Computed values

Within RPA@PBEsol, L12 Fe₃Pt (remark: doubtful: it includes the strain energy of another functional's geometry) is found to have a ΔE (vs. P2/m phase) of -0.15 meV per atom.